ordered Al0.5Ga0.5S (Cm) by r2SCAN+D3(BJ) → volume 21.9 Å³ per atom
BaTa4O6 (P4/mmm) by SevenNet-0 (machine-learned potential) → volume 13.3 Å³ per atom
H (I4/mmm), at 3 GPa by HSE06+D3 (remark: doubtful: two programs disagree under rVV10) → volume 6.9 Å³ per atom
ordered Zn0.75Hg0.25Se0.5Te0.5 (Amm2) by HSE06 → volume 27.5 Å³ per atom
Mg2BeZn2Te5 (I-4m2), -2.4% uniaxial strain along [110] by r2SCAN → volume 29.1 Å³ per atom
Ca(SH)Br (P6_3mc) by r2SCAN+rVV10 → volume 24.4 Å³ per atom
CoGaNbO6 (P2/c) by r2SCAN+U → volume 10.7 Å³ per atom
Ca3CuAu (C2/m) by r2SCAN → volume 27.4 Å³ per atom
SiCN2 (Pmn2_1) by r2SCAN+D3(BJ) → volume 8.9 Å³ per atom
Sr2Au3Al4As (P-4m2) by HSE06 → volume 21.4 Å³ per atom
C12H12N2O2S (P-1) by r2SCAN+rVV10 → volume 9.4 Å³ per atom
ordered Sc2Ge0.5Si0.5N (P-6m2) by r2SCAN → volume 15.2 Å³ per atom